First-principles data

We ran r²SCAN on RhHgTlF₆ (#149) and found that its energy spacing of the two uppermost valence bands is 0.05 eV.
When ZnRb₂Cl₂F₂ (#139) is calculated with r²SCAN, the energy spacing of the two uppermost valence bands is 0.14 eV.